Computed values

Crystal, Space group, Functional, Refractive index n (λ → ∞), Optical dielectric constant, Index of refraction at 589 nm, Long-wavelength birefringence, Birefringence (λ = 589 nm), Direct optical absorption onset E_onset at 1 μm⁻¹ [eV]
Cs2SbH, Pnma, r2SCAN+rVV10 shifted to the HSE06 gap, 2.02, 4.07, 2.40, 0.054, 0.161, 2.11